DFT results

* monoclinic Bi3Sb2S (C2/m): r2SCAN volume of the unit cell 359.0 Å³, number of formula units Z 2
* monoclinic CdPbAsP (Cc): r2SCAN cell volume (16 atoms) 455.7 Å³
* rhombohedral Ga2AlIn2Sb5 (R3m): MACE-MPA-0 (machine-learned potential) unit-cell volume (hexagonal axes) 968.1 Å³, number of formula units Z 3, volume per atom 32.27 Å³
* TiTaMo2O6 (R3): r2SCAN unit cell volume (hexagonal axes) 323.9 Å³, number of formula units Z 3, volume per atom 10.80 Å³
* tetragonal RaAgSF (P4/nmm): PET-MAD-S 1.6 (machine-learned potential) volume of the unit cell 184.7 Å³, number of formula units Z 2
* cubic Nb6HgSn (Pm-3): MACE-MPA-0 (machine-learned potential) unit cell volume (Z = 1) 151.2 Å³
* rhombohedral Ag2TiCl6 (R-3): r²SCAN+D3(BJ) unit cell volume (hexagonal axes) 607.0 Å³, number of formula units Z 3
* tetragonal Bi2VO5 (I4mm): r²SCAN+U+rVV10 volume of the unit cell (16 atoms) 221.3 Å³
* rhombohedral KCO3 (R-3c): SevenNet-0 (machine-learned potential) unit cell volume (hexagonal axes, 30 atoms) 548.1 Å³
* monoclinic Al3BN4 (Pm): PET-OMat-S+D3(BJ) (machine-learned potential) cell volume (8 atoms) 73.94 Å³
* Sc2HfN3 (P-3m1): r2SCAN cell volume (6 atoms) 68.58 Å³
* monoclinic Ge2Si3 (C2/m): PET-OMat-S (machine-learned potential) volume of the unit cell 432.1 Å³, number of formula units Z 4
* trigonal Ge2SbScSe5 (P3m1): rev-vdW-DF2 unit cell volume (Z = 1) 217.1 Å³
* tetragonal Pu4LaCo3 (I4/mcm): PBEsol (remark: doubtful) volume of the unit cell 616.9 Å³, number of formula units Z 4
* cubic perovskite KTaO3: PBEsol conventional cell volume 63.30 Å³, number of atoms in the cell 5
* monoclinic Li4AgAu3S4 (C2/m): PBEsol conventional cell volume (24 atoms) 445.7 Å³
* Ga2HfO5 (C2/c): r2SCAN volume of the conventional unit cell 349.8 Å³, number of formula units Z 4, volume per atom 10.93 Å³
* U3Np2PuN6 (C2/m): r2SCAN unit cell volume (24 atoms) 357.4 Å³, volume per atom 14.89 Å³
* TaNbSi2N6 (Pmc21): r2SCAN cell volume 233.4 Å³, number of formula units Z 2, volume per atom 11.67 Å³
* tetragonal MgCdGa (I-4m2): PBEsol conventional cell volume (6 atoms) 136.5 Å³
* hexagonal Ca3Sn (P6_3/mmc): PET-MAD-S 1.6 (machine-learned potential) unit cell volume (Z = 2) 249.5 Å³
* tetragonal CuInSiS4 (I-4): AM05 conventional cell volume 302.5 Å³, number of atoms in the cell 14
* rhombohedral ZrBr (R-3m): rev-vdW-DF2 unit-cell volume (hexagonal axes) 299.4 Å³, number of formula units Z 6
* NbV3O10 (Pm): PET-OMAD-S+D3(BJ) (machine-learned potential) volume of the conventional unit cell (14 atoms) 173.1 Å³
* TaTiC2 (P4/mmm): revPBE unit cell volume (4 atoms) 43.49 Å³
* CeZrNi2 (Pmmn): r2SCAN unit cell volume (8 atoms) 146.2 Å³
* orthorhombic La3Pd4Ga4 (Immm): r2SCAN unit cell volume 474.5 Å³, number of formula units Z 2
* tetragonal CaPa2HfO8 (P-42m): r2SCAN conventional cell volume 150.8 Å³, number of atoms in the cell 12
* Ni2AuSn (Fm-3m): PBE unit cell volume 238.7 Å³, number of atoms in the cell 16, volume per atom 14.92 Å³
* tetragonal Ca5Sm2Fe4Sn13 (P4/m): PBE conventional cell volume 592.8 Å³, number of formula units Z 1
* Cd4SeS3 (I-42m): r2SCAN unit cell volume 419.2 Å³, number of atoms in the cell 16
* monoclinic RbSbSiS4 (P2_1/m): r²SCAN+rVV10 cell volume V 371.3 Å³, number of formula units Z 2, volume per atom 26.52 Å³